First-principles data

C$_{18}$H$_{12}$N$_{4}$ (space group #2), at 1 GPa by MVS (remark: doubtful) => hole mass (harmonic mean over directions) 0.732 m_e